First-principles data

r²SCAN gives the (100) surface of half-Heusler TiPtSn (space group F-43m) (ending in TiSn over Pt) a vacuum work function of 3.96 eV. r²SCAN+rVV10 predicts that AgInSiSe4 (space group I-4) (at 300 K) has a phononic part of the thermal conductivity for heat flow along the crystallographic a axis of 2.1 W/(m·K), a lattice thermal conductivity κ_l in the b direction of 2.1 W/(m·K) and a lattice part of the thermal conductivity along c of 1.9 W/(m·K). PBE+U predicts that VFeSrF7 (space group C2, No. 5) has a lattice parameter a of 10.98 Å, a b-axis lattice constant of 10.45 Å, a unit cell dimension c of 5.516 Å and a conventional unit-cell parameter β of 118.3 degrees. LDA gives Cu2Nb (space group Immm, No. 71) a calculated bandgap of 0.00 eV. r²SCAN+U and HSE06 gives V2OF5 (space group P1) a total (electronic + ionic) dielectric constant of 7.3. HSE06 gives YCeCl3 (space group C2/m, No. 12) a calculated E_g^dir of 1.16 eV. r²SCAN gives Be3Li4O5 (space group Imm2, No. 44) a mass density of 2.53 g/cm^3, a signed distance to the hull of all other phases (positive above) of 44 meV atom⁻¹ and a cohesive energy per atom of 5.10 eV per atom. PBEsol predicts that MgB2SeS3 (space group Cm, No. 8) (under biaxial strain of +0.75% in the (100) plane) has a lowest zone-center optical phonon frequency (negative if imaginary) of 59.99 cm-1.